Calculated properties

At the DFT-r2SCAN level, KSmHP3O10 (space group P-1) shows a principal EFG component Vzz at the K site of -2.16 ×10²¹ V/m², a (Vxx − Vyy)/Vzz at the K site of 0.80, a K NQCC (absolute value) of 3.14 MHz, a max. NQR freq. (K) of 1.73 MHz, a principal EFG component Vzz at the H site of 2.33 ×10²¹ V/m² and a (Vxx − Vyy)/Vzz at the H site of 0.14.
According to DFT-r2SCAN, Y3NiAl3Si2 (space group P-62m) has a resistivity–mean free path product along the worst axis of 32.8 ×10⁻¹⁶ Ω m².